Computed values

crystal  symmetry  system  functional  remark  result
Sc5S6  C2/m  In_Sc (site 3 of 3), substitution level 1/15  GGA-PBEsol  -  density of states N(E) averaged over approximately E_F ± 0.4 eV 0.412 states/eV per atom
Mn6Co7  R-3m  -  GGA-PBEsol  doubtful: the run may have ended in a false, metastable or unconverged electronic or spin state  density of states N(E) averaged over approximately E_F ± 0.4 eV 1.474 states/eV per atom; spin polarization near the Fermi level -3.38 %; maximum atom-resolved spin moment 3.297 μ_B
Ba3SrPd2Au  R3m  -  r²SCAN  -  density of states N(E) averaged over approximately E_F ± 0.4 eV 0.584 states/eV per atom; Sr4Pd2Au–Ba4Pd2Au mixing energy (R-3m endmembers as reference) 12.38 meV/atom
T′-La2CuO4  I4/mmm  P substituting for O (4-fold site), 1 in 20  EV93  -  density of states N(E) averaged over approximately E_F ± 0.4 eV 0.090 states/eV per atom
IrO2  Pa-3  Cd substituting for Ir, 25% Cd  r2SCAN+SOC  -  density of states N(E) averaged over approximately E_F ± 0.4 eV 0.492 states/eV per atom
CaLaPdCu  F-43m  Lu_La, substitution level 1/8  OFR2  -  density of states N(E) averaged over approximately E_F ± 0.4 eV 0.644 states/eV per atom
V4SbSe8  I-4m2  neutral vanadium-on-Se antisite defect (7-fold site), 26-atom supercell  r²SCAN  doubtful: a label or description may not fit the structure that was computed  density of states N(E) averaged over approximately E_F ± 0.4 eV 0.476 states/eV per atom; spin polarization near the Fermi level 14.05 %; net magnetic moment of the simulation cell (spin only) 10.43 μ_B; maximum atom-resolved spin moment 1.851 μ_B
Co7Ge3Si  P-6m2  -  GGA-PBEsol  -  density of states N(E) averaged over approximately E_F ± 0.4 eV 1.160 states/eV per atom; spin polarization near the Fermi level -24.46 %; maximum atom-resolved spin moment 0.931 μ_B